DFT results

With r²SCAN, we obtain for Ni2FeGa (space group P4/mmm, #123) a volume-normalised absorption cross-section of a small spherical particle in water over 400–700 nm of 14 μm²/μm³ and a volume-normalised absorption cross-section of a small spherical particle in water over 700–1350 nm of 5.5 μm²/μm³. Calculations on Fe7ZnAl4 (space group P-3m1, #164) with r²SCAN yield a magnetic moment at the Zn site of -0.04 μ_B. With r2SCAN+rVV10, we obtain for a cobalt triantimonide (110)/zinc fluoride (100) stack a smallest cross-interface atomic separation of 1.93 Å. With r2SCAN+rVV10, we obtain for NiAs2S4 (space group P21/m) a crystal density of 3.94 g/cc, a ΔE vs. competing phases of 33 meV/atom and a cohesive energy per atom of 3.59 eV atom⁻¹.